Crystal, Symmetry, Case, Theory, Remark, Formation energy with Fermi level in mid gap [eV]
BiInTe2, R3m, "Pb on Bi's site, in the growth that favours it most", r2SCAN+rVV10 with HSE06 band edges, "The perfect crystal gains by a distortion that a defect or a carrier set off in another calculation, so it is probably unstable at 0 K, and these numbers are for the undistorted form", -0.15
Ba2SrSeO6, "Fm-3m, no. 225", "strontium vacancy defect, in the growth that favours it most", r2SCAN with HSE06 band edges, -, 0.12
K2LiInAs2, Cmce, "Li on K's site, site 8f at 0 0.17 0.73, in the growth that favours it most", r2SCAN+rVV10 with HSE06 band edges, -, 0.33
Sr2YSbO6, P21/c, "La on Sr's site, in the growth that favours it most", r2SCAN with HSE06 band edges, -, -0.24
MgS (magnesium sulfide), "R3m, no. 160", "interstitial hydrogen atom, in the growth that favours it most", r2SCAN with HSE06 band edges, -, 2.07
Ti2Ir2BiAs, "Pm, no. 6", "arsenic vacancy defect, site 1b at 0.62 0.5 0.39, in the growth that favours it most", r2SCAN with HSE06 band edges, further charges may be stable, 3.86
La4Si2O7Se3, "I41/amd, no. 141", "selenium-on-silicon antisite, in the growth that favours it most", r2SCAN with HSE06 band edges, -, 4.25
4H-silicon carbide, "P63mc, no. 186", "boron atom occupying a carbon lattice site, site 2a at 0 0 0.19, in the growth that favours it most", r2SCAN with HSE06 band edges, -, 1.32
BaTb2S4, "Pnma, no. 62", "terbium vacancy defect, site 4c at 0.07 0.25 0.39, in the growth that favours it most", r2SCAN+rVV10 with HSE06 band edges, further charges may be stable, 2.58
ZnSO4, Pnma, "N on O's site, site 4c at 0.35 0.25 0.45, in the growth that favours it most", r2SCAN with HSE06 band edges, "By its imaginary polar vibration the perfect crystal would distort at 0 K, and these numbers are for the undistorted form", 2.58
half-Heusler ZrNiSn, F-43m, "Zr vacancy, in the growth that favours it most", r2SCAN with HSE06 band edges, further charges may be stable, 3.35
rock-salt SrO, Fm-3m, "interstitial Li, in the growth that favours it most", r2SCAN with HSE06 band edges, -, 0.34